Computed values

| formula | symmetry | theory | remark | result | experiment |
|---|---|---|---|---|---|
| hexagonal Se₄Te₂W₃ | P6̄m2 | r2SCAN+rVV10 | - | band-gap shift per unit pressure 53.9 meV/GPa; calculated change in band gap per unit volumetric strain -1.81 eV; calculated aV (lowest direct gap) -1.81 eV; bulk modulus B 33.6 GPa | - |
| monoclinic As₂SSe₂ | C2/m | r2SCAN+rVV10 | - | band-gap shift per unit pressure 1.0 meV/GPa; calculated change in band gap per unit volumetric strain -0.02 eV; calculated aV (lowest direct gap) 1.20 eV; bulk modulus B 20.0 GPa | - |
| tetragonal AuIn₅Te₈ | P4̄2m | r2SCAN+rVV10 | - | band-gap shift per unit pressure 42.6 meV/GPa; calculated change in band gap per unit volumetric strain -1.30 eV; calculated aV (lowest direct gap) -1.30 eV; bulk modulus B 30.6 GPa | - |
| HfP2S6 | R3 | r2SCAN+rVV10 | - | band-gap shift per unit pressure -138 meV/GPa; calculated change in band gap per unit volumetric strain 2.58 eV; calculated aV (lowest direct gap) 3.08 eV; bulk modulus B 18.7 GPa | - |
| Ag3SiP7 | P21/m | r2SCAN meta-GGA | - | band-gap shift per unit pressure -6.4 meV/GPa; calculated change in band gap per unit volumetric strain 0.51 eV; calculated aV (lowest direct gap) 0.41 eV; bulk modulus B 79.8 GPa | - |
| Cs2NaGdP2 | Ibam | r2SCAN+rVV10 | - | band-gap shift per unit pressure -28.6 meV/GPa; calculated change in band gap per unit volumetric strain 0.70 eV; calculated aV (lowest direct gap) 0.32 eV; d ln μ/d ln V of the magnetic moment μ 0.01; bulk modulus B 24.6 GPa | - |
| orthorhombic O₇VY₃ | C222₁ | r2SCAN meta-GGA | - | band-gap shift per unit pressure 1.8 meV/GPa; calculated change in band gap per unit volumetric strain -0.26 eV; calculated aV (lowest direct gap) -1.37 eV; bulk modulus B 150 GPa | - |
| monoclinic C₁₆H₈O₈Th | C2/c | r2SCAN+rVV10 | - | band-gap shift per unit pressure -32.2 meV/GPa; calculated change in band gap per unit volumetric strain 0.58 eV; calculated aV (lowest direct gap) 0.58 eV; bulk modulus B 18.1 GPa | - |
| orthorhombic CuKS₄Tb₂ | Cmcm | r2SCAN meta-GGA | 4f levels left out | band-gap shift per unit pressure -36.3 meV/GPa; calculated change in band gap per unit volumetric strain 2.10 eV; calculated aV (lowest direct gap) 1.68 eV; bulk modulus B 57.7 GPa | - |
| triclinic F₁₂Mn₃NaRb₂ | P1̄ | r2SCAN+U | - | band-gap shift per unit pressure -50.2 meV/GPa; calculated change in band gap per unit volumetric strain 1.69 eV; calculated aV (lowest direct gap) 1.89 eV; d ln μ/d ln V of the magnetic moment μ 0.03; bulk modulus B 33.7 GPa | - |
| beta-FeSe | P4/nmm | r2SCAN+rVV10 | - | band-gap shift per unit pressure -65.9 meV/GPa; calculated change in band gap per unit volumetric strain 1.63 eV; calculated aV (lowest direct gap) 1.40 eV; d ln μ/d ln V of the magnetic moment μ 0.19; bulk modulus B 24.7 GPa | bulk modulus = 31 GPa (high-resolution neutron powder diffraction) |
| Mg3TeSe2 | Cc | r2SCAN+rVV10 | - | band-gap shift per unit pressure 90.2 meV/GPa; calculated change in band gap per unit volumetric strain -4.17 eV; calculated aV (lowest direct gap) -4.35 eV; bulk modulus B 46.3 GPa | - |
| triclinic C₂₂H₂₇CoO₆Ti | P1 | r2SCAN+rVV10 | - | band-gap shift per unit pressure 162 meV/GPa; calculated change in band gap per unit volumetric strain -1.80 eV; calculated aV (lowest direct gap) -1.80 eV; bulk modulus B 11.1 GPa | - |
| tetragonal CsNaTe | P4/nmm | r2SCAN+rVV10 | - | band-gap shift per unit pressure 178 meV/GPa; calculated change in band gap per unit volumetric strain -3.12 eV; calculated aV (lowest direct gap) -3.53 eV; bulk modulus B 17.5 GPa | - |
| orthorhombic AgCeKS₃ | Cmcm | r2SCAN+rVV10 | - | band-gap shift per unit pressure 33.7 meV/GPa; calculated change in band gap per unit volumetric strain -1.08 eV; calculated aV (lowest direct gap) -1.12 eV; bulk modulus B 32.0 GPa | - |
| trigonal AlIrO₆Y | P3̄1c | r2SCAN meta-GGA | - | band-gap shift per unit pressure -3.9 meV/GPa; calculated change in band gap per unit volumetric strain 0.64 eV; calculated aV (lowest direct gap) 0.89 eV; d ln μ/d ln V of the magnetic moment μ 0.09; bulk modulus B 165 GPa | - |
| MgZn2Ti3O8 | C2/m | r2SCAN+U | - | band-gap shift per unit pressure -11.2 meV/GPa; calculated change in band gap per unit volumetric strain 1.92 eV; d ln μ/d ln V of the magnetic moment μ 0.68; bulk modulus B 172 GPa | - |
| triclinic K₂Ni(H₂P₂O₇)₂·2H₂O | P1̄ | r2SCAN+U | - | band-gap shift per unit pressure 1.9 meV/GPa; calculated change in band gap per unit volumetric strain -0.05 eV; calculated aV (lowest direct gap) -0.78 eV; d ln μ/d ln V of the magnetic moment μ -0.02; bulk modulus B 24.7 GPa | - |
| monoclinic Ba₂NaNi₃O₆ | C2/m | r2SCAN+U | - | band-gap shift per unit pressure -10.4 meV/GPa; calculated change in band gap per unit volumetric strain 0.90 eV; calculated aV (lowest direct gap) 0.89 eV; d ln μ/d ln V of the magnetic moment μ 0.40; bulk modulus B 86.6 GPa | - |
| rhombohedral B₂Se₄Sr | R3̄ | r2SCAN+rVV10 | - | band-gap shift per unit pressure -127 meV/GPa; calculated change in band gap per unit volumetric strain 3.00 eV; calculated aV (lowest direct gap) 3.00 eV; bulk modulus B 23.5 GPa | - |
| NaEuAsS4 | Ama2 | r2SCAN meta-GGA | - | band-gap shift per unit pressure -17.0 meV/GPa; calculated change in band gap per unit volumetric strain 0.55 eV; calculated aV (lowest direct gap) 0.53 eV; d ln μ/d ln V of the magnetic moment μ 0.04; bulk modulus B 32.1 GPa | - |
| monoclinic BiGaSe₃ | P2₁/m | r2SCAN+rVV10 | - | band-gap shift per unit pressure -70.8 meV/GPa; calculated change in band gap per unit volumetric strain 1.69 eV; calculated aV (lowest direct gap) -0.97 eV; bulk modulus B 23.9 GPa | - |
| tetragonal B₂Cu₂O₆Sr | I4/mcm | r2SCAN meta-GGA | - | band-gap shift per unit pressure 8.0 meV/GPa; calculated change in band gap per unit volumetric strain -0.47 eV; calculated aV (lowest direct gap) -0.56 eV; d ln μ/d ln V of the magnetic moment μ 0.03; bulk modulus B 58.7 GPa | - |
| monoclinic Ca₃MoO₆ | C2/m | r2SCAN meta-GGA | - | band-gap shift per unit pressure 19.1 meV/GPa; calculated change in band gap per unit volumetric strain -2.40 eV; calculated aV (lowest direct gap) -2.64 eV; bulk modulus B 126 GPa | - |